DFT (r2SCAN) run on LaMg6Ag4 (P-6m2) finished: absorption of a small sphere in water (400 to 700 nm) = 22 μm²/μm³, absorption of a small sphere in water (700 to 1350 nm) = 3.5 μm²/μm³
DFT (r2SCAN) run on Pd3Pt2Cu4 (C2/m) finished: absorption of a small sphere in water (400 to 700 nm) = 17 μm²/μm³, absorption of a small sphere in water (700 to 1350 nm) = 3.8 μm²/μm³
DFT (r2SCAN) run on Ti2NbBi (P4/mmm) finished: absorption of a small sphere in water (400 to 700 nm) = 11 μm²/μm³, absorption of a small sphere in water (700 to 1350 nm) = 4.1 μm²/μm³
DFT (r2SCAN) run on La2ScPt4Zn3 (P-4m2) finished: absorption of a small sphere in water (400 to 700 nm) = 21 μm²/μm³, absorption of a small sphere in water (700 to 1350 nm) = 5.6 μm²/μm³
DFT (r2SCAN) run on La3Cu3Al8 (Immm) finished: absorption of a small sphere in water (400 to 700 nm) = 12 μm²/μm³, absorption of a small sphere in water (700 to 1350 nm) = 4.0 μm²/μm³
DFT (r2SCAN) run on RuRh5Pd2 (I4/mmm) finished: absorption of a small sphere in water (400 to 700 nm) = 6.8 μm²/μm³, absorption of a small sphere in water (700 to 1350 nm) = 1.3 μm²/μm³
r2SCAN+rVV10 run on Sr3Au2Zn2Sb4 (P-3m1) finished: absorption of a small sphere in water (400 to 700 nm) = 9.7 μm²/μm³, absorption of a small sphere in water (700 to 1350 nm) = 1.5 μm²/μm³
DFT (r2SCAN) run on YNi4In (Cmmm) finished: absorption of a small sphere in water (400 to 700 nm) = 22 μm²/μm³, absorption of a small sphere in water (700 to 1350 nm) = 4.5 μm²/μm³
DFT (r2SCAN) run on MoMn2Co (Fm-3m) finished: absorption of a small sphere in water (400 to 700 nm) = 7.6 μm²/μm³, absorption of a small sphere in water (700 to 1350 nm) = 2.5 μm²/μm³
DFT (r2SCAN) run on NbV2B4 (Immm) finished: absorption of a small sphere in water (400 to 700 nm) = 14 μm²/μm³, absorption of a small sphere in water (700 to 1350 nm) = 5.0 μm²/μm³
DFT (r2SCAN) run on Y6GaP2Se3 (C2/m) finished: absorption of a small sphere in water (400 to 700 nm) = 16 μm²/μm³, absorption of a small sphere in water (700 to 1350 nm) = 12 μm²/μm³
DFT (r2SCAN) run on ZrTa6C3S6 (C2/m) finished: absorption of a small sphere in water (400 to 700 nm) = 19 μm²/μm³, absorption of a small sphere in water (700 to 1350 nm) = 8.0 μm²/μm³
DFT (r2SCAN) run on CaLaPt2 (Amm2) finished: absorption of a small sphere in water (400 to 700 nm) = 13 μm²/μm³, absorption of a small sphere in water (700 to 1350 nm) = 7.3 μm²/μm³
DFT (r2SCAN) run on Y2Ni4Al5 (Fmmm) finished: absorption of a small sphere in water (400 to 700 nm) = 16 μm²/μm³, absorption of a small sphere in water (700 to 1350 nm) = 6.1 μm²/μm³
DFT (r2SCAN) run on La3Pd2PtSn3 (P-62m) finished: absorption of a small sphere in water (400 to 700 nm) = 13 μm²/μm³, absorption of a small sphere in water (700 to 1350 nm) = 3.4 μm²/μm³
DFT (r2SCAN) run on YScPt (P-62m) finished: absorption of a small sphere in water (400 to 700 nm) = 19 μm²/μm³, absorption of a small sphere in water (700 to 1350 nm) = 7.5 μm²/μm³
DFT (r2SCAN) run on YZr2Cu6 (P6/mmm) finished: absorption of a small sphere in water (400 to 700 nm) = 20 μm²/μm³, absorption of a small sphere in water (700 to 1350 nm) = 3.9 μm²/μm³
DFT (r2SCAN) run on Ca3PtIn3Sn2 (P-62m) finished: absorption of a small sphere in water (400 to 700 nm) = 16 μm²/μm³, absorption of a small sphere in water (700 to 1350 nm) = 3.8 μm²/μm³
DFT (r2SCAN) run on Ca3Zn2Ga9 (Immm) finished: absorption of a small sphere in water (400 to 700 nm) = 10 μm²/μm³, absorption of a small sphere in water (700 to 1350 nm) = 4.8 μm²/μm³
DFT (r2SCAN) run on Sr2AgZn7 (P-4m2) finished: absorption of a small sphere in water (400 to 700 nm) = 24 μm²/μm³, absorption of a small sphere in water (700 to 1350 nm) = 3.4 μm²/μm³
DFT (r2SCAN) run on BaPd4CuSb2 (R-3m) finished: absorption of a small sphere in water (400 to 700 nm) = 26 μm²/μm³, absorption of a small sphere in water (700 to 1350 nm) = 5.9 μm²/μm³
DFT (r2SCAN) run on V2RhPtH (P4/mmm) finished: absorption of a small sphere in water (400 to 700 nm) = 8.6 μm²/μm³, absorption of a small sphere in water (700 to 1350 nm) = 3.6 μm²/μm³
DFT (r2SCAN) run on hexagonal titanium diboride finished: absorption of a small sphere in water (400 to 700 nm) = 15 μm²/μm³, absorption of a small sphere in water (700 to 1350 nm) = 4.3 μm²/μm³
DFT (r2SCAN) run on hexagonal rhodium monoboride finished: absorption of a small sphere in water (400 to 700 nm) = 10 μm²/μm³, absorption of a small sphere in water (700 to 1350 nm) = 5.5 μm²/μm³
r2SCAN+rVV10 run on BaSrBi4 (Pm) finished: absorption of a small sphere in water (400 to 700 nm) = 14 μm²/μm³, absorption of a small sphere in water (700 to 1350 nm) = 3.8 μm²/μm³
DFT (r2SCAN) run on Y2Pd4Zn3 (Cmce) finished: absorption of a small sphere in water (400 to 700 nm) = 19 μm²/μm³, absorption of a small sphere in water (700 to 1350 nm) = 5.2 μm²/μm³
DFT (r2SCAN) run on MgIrZnSi (P-6m2) finished: absorption of a small sphere in water (400 to 700 nm) = 14 μm²/μm³, absorption of a small sphere in water (700 to 1350 nm) = 5.2 μm²/μm³
DFT (r2SCAN) run on Rh4PdPt5 (P4/mmm) finished: absorption of a small sphere in water (400 to 700 nm) = 8.9 μm²/μm³, absorption of a small sphere in water (700 to 1350 nm) = 1.7 μm²/μm³
DFT (r2SCAN) run on Pd5Au4In (P4/mmm) finished: absorption of a small sphere in water (400 to 700 nm) = 22 μm²/μm³, absorption of a small sphere in water (700 to 1350 nm) = 4.2 μm²/μm³
DFT (r2SCAN) run on Sc4Pd2AgGa (R-3m) finished: absorption of a small sphere in water (400 to 700 nm) = 24 μm²/μm³, absorption of a small sphere in water (700 to 1350 nm) = 10 μm²/μm³
DFT (r2SCAN) run on Rh4InGa3 (I4/mmm) finished: absorption of a small sphere in water (400 to 700 nm) = 16 μm²/μm³, absorption of a small sphere in water (700 to 1350 nm) = 6.6 μm²/μm³
DFT (r2SCAN) run on CaAl3 (R-3m) finished: absorption of a small sphere in water (400 to 700 nm) = 12 μm²/μm³, absorption of a small sphere in water (700 to 1350 nm) = 3.4 μm²/μm³